Calculated properties

## ScGa$_3$N$_4$ (space group Cm, No. 8), nitrogen interstitial (N$_{\mathrm{i}}$)
hybrid DFT (HSE06) results
(3+/2+) triple donor level above the valence band: 0.07 eV
(3+/2+) triple donor level below the conduction band: 3.32 eV
(2+/+) double donor level above the valence band: 1.31 eV
(2+/+) double donor level below the conduction band: 2.08 eV
(+/0) donor level above the valence band: 1.56 eV
donor ionization energy (+/0): 1.83 eV

## (103)-oriented U$_2$SbN$_2$ surface (space group I4/mmm, No. 139), top layer N, then U$_2$Sb
DFT (r2SCAN) results
outward relaxation of surface N atoms relative to the slab center: -0.04 Å

## C$_2$H$_{10}$N$_2$O$_6$P$_2$Zn$_2$ (space group P2$_1$/c, No. 14), hydrogen monovacancy (V$_{\mathrm{H}}$), site multiplicity 4, Wyckoff letter e, coordinates 0.14 0.58 0.93
r2SCAN+rVV10 with HSE06 band edges results
remark: further charges may be stable
zero-phonon line for electron capture in charge state +1: 4.30 eV
d$_{FC}$ (electron capture, initial charge state +1): 2.24 eV
average phonon energy for electron capture in charge state +1: 100 meV
Huang–Rhys factor (lower bound) for electron capture in the +1 charge state: 22.4
classical barrier for electron capture by multiphonon emission at a center of charge +1: 0.47 eV
E$_{em}$ (radiative e⁻ capture, initial charge +1): 2.06 eV

## Zn$_5$SeS$_4$ (space group I$\bar{4}$m2, No. 119)
DFT (r2SCAN) results
theoretical density: 4.40 g/cm^3
decomposition energy (negative if stable): 6 meV atom⁻¹
cohesive energy per atom: 3.12 eV per atom

## MgPb3Sn2Te6 (space group P-1), neutral Pb vacancy (site 2 of 2), 36-atom cell, from the pure elements
DFT-PBEsol results
E$_{form}$: 1.39 eV

## (211)-oriented Ca$_3$NTe surface (space group Pm$\bar{3}$m, No. 221)
DFT (r2SCAN) results
surface energy: 0.38 J m-2

## SrLaRh$_2$Al$_4$ (space group Amm2, No. 38)
DFT (r2SCAN) results
bulk elastic modulus: 70 GPa

## KV$_4$O$_{10}$ (space group Cmcm, No. 63)
hybrid DFT (HSE06) results
maximum absolute local magnetic moment on V (atomic-sphere integration): 0.31 Bohr magnetons

## Hf$_2$MoSb (space group P4/mmm, No. 123)
DFT (r2SCAN) results
V/N: 19.8 Å³ per atom

## Ba3Fe2ScO8 (space group P2/c)
hybrid DFT (HSE06) results
calculated smallest direct band-gap energy E$_g$,dir: 0.15 eV

## spinel magnesium chromite, absolute temperature 300 K
r2SCAN+U results
cubic anharmonic force as a percentage of the harmonic force at classical thermal displacements: 14
percentage of the inverse lifetime of heat-carrying phonons due to four-phonon collisions: 4
percentage contribution of tunneling to thermal conductivity: 1

## Y$_2$FeIr$_4$Si$_3$ (space group P$\bar{4}$m2, No. 115)
DFT (r2SCAN) results
bulk elastic modulus: 189 GPa